Computed values

monoclinic C₆H₅NO₃ (P2₁/m) / r²SCAN+D3(BJ)-ATM / conduction-band effective mass 2.27 m0
monoclinic Mo₃WO₁₂ (Cm), +3% (001) biaxial strain, out-of-plane dimension fixed / r²SCAN+rVV10 (remark: doubtful) / conduction-band effective mass 1.31 m0
orthorhombic Ca₄NBiTe (Cmcm) / r²SCAN+rVV10 / conduction-band effective mass 0.30 m0
ZnMn3O7 (R-3) / r²SCAN+U+rVV10 / conduction-band effective mass 1.70 m0
monoclinic Ba₂SiO₄ (P2₁/m), (100) in-plane biaxial strain of -3.6% / DFT (r2SCAN) / conduction-band effective mass 1.04 m0
ScAl4N5 (Immm), -3.6% biaxial strain in the (001) plane, other dimensions held / DFT-PBEsol / conduction-band effective mass 0.44 m0
triclinic K₂PS₅ (P-1) / r²SCAN+rVV10 / conduction-band effective mass 2.60 m0
rhombohedral MgMnSe₂ (R3m) / r²SCAN+rVV10 / conduction-band effective mass 2.00 m0
rhombohedral Sr₂SI₂ (R-3m) / mBJ / conduction-band effective mass 0.92 m0
tetragonal NaCu₂VS₄ (P-42m), under uniaxial strain of +1.2% in the [110] direction / TM / conduction-band effective mass 3.01 m0
triclinic Cs₃MnO₃ (P-1) / DFT (r2SCAN) / conduction-band effective mass 3.00 m0
Mg2AlNbO6 (Fm-3m) / N12-SX / conduction-band effective mass 0.38 m0
trigonal NiSn₂F₆ (P-3) / r²SCAN+U+rVV10 / conduction-band effective mass 4.70 m0
HfV2WO10 (P4), at 10 GPa / SCAN (remark: doubtful) / conduction-band effective mass 1.41 m0
tetragonal Ca₃CdS₄ (P4/mmm) / DFT (r2SCAN) / conduction-band effective mass 0.36 m0
tetragonal AgCuF₄ (I4/mcm) / DFT (r2SCAN) / conduction-band effective mass 1.90 m0